Formula & Symmetry & System & lab value & Method & Remark & Result \\
\hline
Ti₂Bi₂S₅ & P6̄m2 & - & - & r2SCAN+D4 & - & net magnetic moment μ 0.0 μ_B/atom \\
perovskite potassium nickel trifluoride & - & - & bulk modulus 85.07 GPa (perovskite, 298 K, adiabatic, ultrasonic pulse) & r2SCAN+U, Reuss's bound at 300 K & - & bulk modulus at 300 K (Reuss average, r2SCAN+U) 82.5 GPa \\
GaTl₅S₄ & P1̄ & - & - & optB86b-vdW & - & average volume per atom 28 A^3/atom \\
Ga-doped Si (10^19.45 cm⁻³) grown at 1200 °C & - & - & - & VASP (PBEsol with hybrid band edges) & - & log10 hole carrier concentration (cm-3) 19.45; E_A − E_V 0.0431 eV; supersaturation of the dopant -0.309 eV \\
ScSbO4 & P2/c & - & - & GW (G₀W₀@r2SCAN) & - & computed energy band gap 5.3 eV \\
NbSeSBr2 & C2/m & P substituting for S, 1 in 6 & - & HSE06@PBE & doubtful & computed largest eigenvalue gap in the neighborhood of the Fermi level 0.983 eV \\
PtBaTe & P2₁3 & - & - & DFT (r2SCAN) & - & net magnetic moment μ 0.0 μ_B/atom \\
HgPb₂I₆ & P1̄ & - & - & r2SCAN+rVV10 & - & net magnetic moment μ 0.0 μ_B/atom \\
TaSSe & R3m & free-standing 2D crystal, 1L nanosheet & - & PBE+D3(BJ) & - & cleavage energy 0.6 J m⁻² \\
HgCsI₂Br & Pbam & non-spin-polarized & - & r2SCAN+rVV10 & - & D_calc 5.44 g/cm^3; energy of cohesion 2.18 eV atom⁻¹ \\
Li2Fe3Ni9SiP6 & P-6 & - & - & DFT (r2SCAN) & - & average volume per atom 12 A^3/atom \\
ThCr2Si2-type Pd₂SrSb₂ & - & - & - & r2SCAN+rVV10 & - & D_calc 7.71 g/cm^3; formation energy ΔE_cp relative to the most competing phases 15 meV/atom; energy of cohesion 4.10 eV atom⁻¹; electronic DOS g(E_F) 0.35 per eV per atom \\